Computed values

crystal	symmetry	system	theory	result
Ca<sub>2</sub>RuAgN	P4/mmm	-	r²SCAN	convex hull distance ΔE<sub>hull</sub> 65 meV per atom; cohesion energy 4.13 eV per atom; D(E<sub>F</sub>) 0.39 per eV per atom; bare electronic specific heat coefficient γ 4.55 mJ/(mol K²); density ρ 5.25 g/cc
YSc<sub>2</sub>Cu	Cmcm	-	r²SCAN	convex hull distance ΔE<sub>hull</sub> 39 meV per atom; cohesion energy 4.13 eV per atom; D(E<sub>F</sub>) 0.70 per eV per atom; bare electronic specific heat coefficient γ 6.60 mJ/(mol K²); density ρ 4.34 g/cc
IrRhPt<sub>10</sub>	I4/mmm	-	PBEsol+DMFT	electronic specific heat coefficient 50.33 mJ/(mol K²)
PtCo<sub>5</sub>Al<sub>6</sub>	Cmmm	-	PBEsol+DMFT	electronic specific heat coefficient 38.95 mJ/(mol K²)
rubidium hexafluorozirconate (Rb<sub>2</sub>ZrF<sub>6</sub>)	P-3m1	-	r²SCAN	vibrational entropy at 50 K 47.7 J/(mol K); vibrational entropy at 100 K 122.4 J/(mol K); vibrational entropy at 200 K 230.4 J/(mol K); vibrational entropy at 298 K 306.0 J/(mol K); vibrational entropy at 600 K 452.7 J/(mol K); vibrational entropy at 1000 K 565.2 J/(mol K)
Sc2RuGe	F-43m	-	r2SCAN, harmonic, at constant volume	C<sub>V</sub>(298 K) from r2SCAN harmonic phonons 92.8 J/(mol K)
Ba2Au3GaGe4	P-4m2	-	r²SCAN	convex hull distance ΔE<sub>hull</sub> 16 meV per atom; cohesion energy 3.79 eV per atom; D(E<sub>F</sub>) 0.39 per eV per atom; bare electronic specific heat coefficient γ 9.3 mJ/(mol K²); density ρ 8.97 g/cc; energy of formation including the spin-orbit interaction -0.537 eV per atom
VMo2CrO6	R3	at 6 GPa	PBEsol+DMFT	electronic specific heat coefficient 14.17 mJ/(mol K²)
Hf<sub>3</sub>Ru<sub>4</sub>Ga	R-3m	-	r²SCAN	convex hull distance ΔE<sub>hull</sub> 0.0 meV per atom; cohesion energy 6.66 eV per atom; D(E<sub>F</sub>) 0.43 per eV per atom; bare electronic specific heat coefficient γ 8.16 mJ/(mol K²); density ρ 13.1 g/cc; energy of formation including the spin-orbit interaction -0.780 eV per atom
RbWO(P2O7)	P21/c	-	r2SCAN+U	constant-volume heat capacity (Cv, 50 K) 47 J/(mol K); constant-volume heat capacity (Cv, 100 K) 96 J/(mol K); constant-volume heat capacity (Cv, 200 K) 161 J/(mol K); constant-volume heat capacity (Cv, 298 K) 200 J/(mol K); constant-volume heat capacity (Cv, 600 K) 259 J/(mol K); constant-volume heat capacity (Cv, 1000 K) 282 J/(mol K)
YPd<sub>7</sub>Si<sub>2</sub>	I4/mmm	-	r²SCAN	convex hull distance ΔE<sub>hull</sub> 44 meV per atom; cohesion energy 4.98 eV per atom; D(E<sub>F</sub>) 0.26 per eV per atom; bare electronic specific heat coefficient γ 6.1 mJ/(mol K²); density ρ 9.21 g/cc
CoPdInSb	Pmn2<sub>1</sub>	-	PBEsol+DMFT	electronic specific heat coefficient 5.608 mJ/(mol K²)
ordered Ta<sub>0.5</sub>Nb<sub>0.5</sub>N	P-3m1	(11-20) in-plane biaxial strain of -0.75%	PBEsol+DMFT	electronic specific heat coefficient 1.354 mJ/(mol K²)
Tl3U3VS8	R-3m	-	r2SCAN+rVV10	convex hull distance ΔE<sub>hull</sub> 63 meV per atom; cohesion energy 4.97 eV per atom; D(E<sub>F</sub>) 0.23 per eV per atom; bare electronic specific heat coefficient γ 8.1 mJ/(mol K²); density ρ 6.78 g/cc; energy of formation including the spin-orbit interaction -1.291 eV per atom
HfTa<sub>4</sub>Mo<sub>5</sub>	P4/mmm	-	r²SCAN	convex hull distance ΔE<sub>hull</sub> 41 meV per atom; cohesion energy 6.78 eV per atom; D(E<sub>F</sub>) 0.88 per eV per atom; bare electronic specific heat coefficient γ 20.7 mJ/(mol K²); density ρ 13.56 g/cc; energy of formation including the spin-orbit interaction -0.151 eV per atom
TiVN2	C2/m	-	PBEsol+DMFT	electronic specific heat coefficient 8.324 mJ/(mol K²)
Sr<sub>2</sub>Ag<sub>3</sub>InAl<sub>4</sub>	P-4m2	-	r²SCAN	convex hull distance ΔE<sub>hull</sub> 64 meV per atom; cohesion energy 3.18 eV per atom; D(E<sub>F</sub>) 0.43 per eV per atom; bare electronic specific heat coefficient γ 10.2 mJ/(mol K²); density ρ 5.31 g/cc
CoNi<sub>4</sub>Cu<sub>5</sub>	C2/m	(100)-oriented surface, 12.4 Å thick film	PBEsol+DMFT	electronic specific heat coefficient 128.6 mJ/(mol K²)
Ta<sub>4</sub>V<sub>2</sub>Si<sub>3</sub>C<sub>3</sub>	C2/c	-	r²SCAN	convex hull distance ΔE<sub>hull</sub> 89 meV per atom; cohesion energy 7.08 eV per atom; D(E<sub>F</sub>) 0.45 per eV per atom; bare electronic specific heat coefficient γ 12.6 mJ/(mol K²); density ρ 10.2 g/cc; energy of formation including the spin-orbit interaction -0.575 eV per atom
SrPdBN	P4/nmm	-	r²SCAN	convex hull distance ΔE<sub>hull</sub> 17 meV per atom; cohesion energy 5.21 eV per atom; D(E<sub>F</sub>) 0.05 per eV per atom; bare electronic specific heat coefficient γ 0.44 mJ/(mol K²); density ρ 6.13 g/cc
La<sub>8</sub>Rh<sub>2</sub>Ir<sub>3</sub>	C2/m	-	r²SCAN	convex hull distance ΔE<sub>hull</sub> 31 meV per atom; cohesion energy 5.59 eV per atom; D(E<sub>F</sub>) 0.61 per eV per atom; bare electronic specific heat coefficient γ 18.8 mJ/(mol K²); density ρ 7.82 g/cc; energy of formation including the spin-orbit interaction -0.670 eV per atom
RhO2	Pa-3	(110) surface, 5.1 Å film	PBEsol+DMFT	electronic specific heat coefficient 2.142 mJ/(mol K²)
NdRh6Ge4	P-6m2, No. 187	-	PBEsol+DMFT	electronic specific heat coefficient 10.36 mJ/(mol K²)
CsCoF3	C2/m	-	r2SCAN+U	vibrational entropy at 50 K 19.0 J/(mol K); vibrational entropy at 100 K 53.0 J/(mol K); vibrational entropy at 200 K 112.5 J/(mol K); vibrational entropy at 298 K 155.0 J/(mol K); vibrational entropy at 600 K 237.5 J/(mol K); vibrational entropy at 1000 K 300.5 J/(mol K)
molybdenum dinitride (MoN<sub>2</sub>)	P-6m2	-	r2SCAN, harmonic, at constant volume	C<sub>V</sub>(298 K) from r2SCAN harmonic phonons 44.4 J/(mol K)
Ba2RhOF6	Cc	-	r²SCAN	constant-volume heat capacity (Cv, 50 K) 54 J/(mol K); constant-volume heat capacity (Cv, 100 K) 120 J/(mol K); constant-volume heat capacity (Cv, 200 K) 187 J/(mol K); constant-volume heat capacity (Cv, 298 K) 215 J/(mol K); constant-volume heat capacity (Cv, 600 K) 239 J/(mol K); constant-volume heat capacity (Cv, 1000 K) 246 J/(mol K)
CsPrZnTe<sub>3</sub>	Cmcm	-	r2SCAN+rVV10	vibrational entropy at 50 K 62.4 J/(mol K); vibrational entropy at 100 K 137.4 J/(mol K); vibrational entropy at 200 K 232.2 J/(mol K); vibrational entropy at 298 K 290.4 J/(mol K); vibrational entropy at 600 K 393.6 J/(mol K); vibrational entropy at 1000 K 469.8 J/(mol K)
Y3TaB7	Cmcm	-	r²SCAN	convex hull distance ΔE<sub>hull</sub> 26 meV per atom; cohesion energy 6.45 eV per atom; D(E<sub>F</sub>) 0.30 per eV per atom; bare electronic specific heat coefficient γ 7.7 mJ/(mol K²); density ρ 6.44 g/cc; energy of formation including the spin-orbit interaction -0.661 eV per atom
Sc2MgGaC	P4/mmm	-	r²SCAN	convex hull distance ΔE<sub>hull</sub> 68 meV per atom; cohesion energy 4.54 eV per atom; D(E<sub>F</sub>) 0.53 per eV per atom; bare electronic specific heat coefficient γ 6.20 mJ/(mol K²); density ρ 3.75 g/cc
titanium sesquioxide (Ti<sub>2</sub>O<sub>3</sub>)	Ia-3	double counting: following, bands: r2scan, kelvin: 600	r2SCAN+DMFT at 600 K	percentage of magnetic-ion-derived states at the poorer edge of the DMFT gap E<sub>g</sub>, reported as 0 if E<sub>g</sub> is zero or set by a wide band 0.00 %; electronic heat capacity coefficient by DMFT 77.0 mJ/(mol K²)
Sr4BiPO	I4mm	-	r2SCAN+rVV10	vibrational entropy at 50 K 45.5 J/(mol K); vibrational entropy at 100 K 114.1 J/(mol K); vibrational entropy at 200 K 211.4 J/(mol K); vibrational entropy at 298 K 275.8 J/(mol K); vibrational entropy at 600 K 394.1 J/(mol K); vibrational entropy at 1000 K 482.3 J/(mol K)
pyrochlore yttrium hafnate (Y2Hf2O7)	-	-	r²SCAN	vibrational entropy at 50 K 22 J/(mol K); vibrational entropy at 100 K 73 J/(mol K); vibrational entropy at 200 K 170 J/(mol K); vibrational entropy at 298 K 250 J/(mol K); vibrational entropy at 600 K 418 J/(mol K); vibrational entropy at 1000 K 552 J/(mol K)